{"compound": "KFePdO4", "space_group": "P2/m", "method": "r²SCAN", "conventional cell volume (7 atoms) [Å³]": 99.40}
{"compound": "ZrSiO4", "space_group": "Cmmm", "method": "PBEsol", "cell volume V [Å³]": 123.6, "number of formula units Z": 2, "volume per atom [Å³]": 10.30}
{"compound": "rock-salt InN", "space_group": "Fm-3m", "method": "r2SCAN+SOC", "conventional cell volume [Å³]": 100.9, "number of atoms in the cell": 8}
{"compound": "Y3P2", "space_group": "#166", "method": "MACE-MPA-0 (machine-learned potential)", "unit cell volume (hexagonal axes, Z = 3) [Å³]": 391.5, "volume per atom [Å³]": 26.10}
{"compound": "Sr3ReH7", "space_group": "P63/mmc", "method": "PET-OMAD-S+D3(BJ) (machine-learned potential)", "unit cell volume (22 atoms) [Å³]": 313.8}
{"compound": "alpha-trimagnesium diantimonide", "method": "PBE", "cell volume (5 atoms) [Å³]": 133.0}
{"compound": "rocksalt lead monotelluride", "method": "GFN1-xTB (tight binding)", "volume of the conventional unit cell [Å³]": 240.8, "number of atoms in the cell": 8}
{"compound": "Sn2HgSr", "space_group": "#63", "method": "PBEsol", "volume of the conventional unit cell (16 atoms) [Å³]": 466.7, "volume per atom [Å³]": 29.17}
{"compound": "rock-salt NaF", "space_group": "Fm-3m", "method": "PBEsol", "conventional cell volume [Å³]": 99.13, "number of atoms in the cell": 8}
{"compound": "AlLuZnSeTe3", "space_group": "#1", "method": "GAM", "volume of the conventional unit cell [Å³]": 245.8, "number of atoms in the cell": 7}
{"compound": "LaAuIn", "space_group": "P-62m", "method": "r²SCAN", "volume of the conventional unit cell (Z = 3) [Å³]": 229.0, "volume per atom [Å³]": 25.44}
{"compound": "zincblende magnesium telluride", "method": "PBE", "volume of the conventional unit cell (Z = 4) [Å³]": 275.5}
{"compound": "NbO2Br", "space_group": "P4/mmm", "method": "MACE-MPA-0 (machine-learned potential)", "cell volume [Å³]": 81.81, "number of atoms in the cell": 4}
{"compound": "Ni3VP3", "space_group": "#61", "method": "r2SCAN+rVV10", "volume of the conventional unit cell [Å³]": 684.3, "number of formula units Z": 8, "volume per atom [Å³]": 12.22}
{"compound": "InGaSe2", "space_group": "I4/mcm", "method": "r²SCAN", "volume of the unit cell [Å³]": 417.5, "number of atoms in the cell": 16}
{"compound": "MgCdTeSe", "space_group": "Cc", "method": "MACE-MPA-0 (machine-learned potential)", "conventional cell volume [Å³]": 509.9, "number of atoms in the cell": 16}
{"compound": "defect chalcopyrite Al2HgTe4", "method": "r2SCAN+rVV10", "conventional cell volume (14 atoms) [Å³]": 449.8}
{"compound": "boron monoarsenide", "space_group": "#194", "method": "LDA", "unit cell volume (4 atoms) [Å³]": 70.97, "volume per atom [Å³]": 17.74}
{"compound": "AlGa2B2P5", "space_group": "#160", "method": "LAK", "volume of the conventional unit cell (hexagonal axes, Z = 3) [Å³]": 516.9}
{"compound": "CSi7", "space_group": "#160", "method": "GFN1-xTB (tight binding)", "volume of the unit cell (hexagonal axes) [Å³]": 462.7, "number of formula units Z": 3}
{"compound": "PbMoY", "space_group": "#129", "method": "HSE06", "unit cell volume (Z = 2) [Å³]": 137.5, "volume per atom [Å³]": 22.91}
{"compound": "FeY2O4", "space_group": "#139", "method": "PBEsol", "conventional cell volume (14 atoms) [Å³]": 162.0}
{"compound": "CuCs3Cl5", "space_group": "#97", "method": "r2SCAN+U+rVV10", "unit cell volume (36 atoms) [Å³]": 1200}
{"compound": "MgBeSn2As4", "space_group": "I-4", "method": "PET-OMAD-S (machine-learned potential)", "volume of the conventional unit cell [Å³]": 393.1, "number of atoms in the cell": 16}
{"compound": "Al3In2As3P2", "space_group": "#160", "method": "HSE06", "volume of the conventional unit cell (hexagonal axes) [Å³]": 719.8, "number of atoms in the cell": 30}
{"compound": "Mo2SSeTe2", "space_group": "#156", "method": "r2SCAN+rVV10", "volume of the unit cell [Å³]": 133.8, "number of formula units Z": 1, "volume per atom [Å³]": 22.30}
{"compound": "AgMg5", "space_group": "#59", "method": "r²SCAN", "unit cell volume [Å³]": 247.4, "number of atoms in the cell": 12, "volume per atom [Å³]": 20.62}
{"compound": "AlOs", "space_group": "#221", "method": "LDA", "cell volume V (Z = 1) [Å³]": 26.26}
{"compound": "AlInP2", "space_group": "#115", "method": "PET-OMat-S (machine-learned potential)", "unit cell volume [Å³]": 93.71, "number of formula units Z": 1}
{"compound": "GaV4S8", "space_group": "F-43m", "method": "rev-vdW-DF2", "unit-cell volume [Å³]": 884.5, "number of formula units Z": 4}
{"compound": "Ga2In4P5As", "space_group": "#6", "method": "PBE", "unit cell volume (12 atoms) [Å³]": 299.4}
{"compound": "BiCuS2", "space_group": "#43", "method": "r²SCAN", "unit cell volume [Å³]": 714.6, "number of formula units Z": 8}